We ran DFT (r2SCAN) on Ba₃La₂UN₆ (C2/m) and found that its electron mass (at 7° from the normal to the bc plane) is 0.56 m_e, its electron mass (at 7° from c) is 0.75 m_e and its electron mass (along b) is 0.90 m_e.

When LiAgHgBr₄ (Imma) is calculated with r2SCAN+rVV10, the mean Bader basin volume (Li) is 4.0 Å³, the mean Bader basin volume (Ag) is 19.5 Å³, the mean Bader basin volume (Hg) is 26.7 Å³ and the mean Bader basin volume (Br) is 35.0 Å³.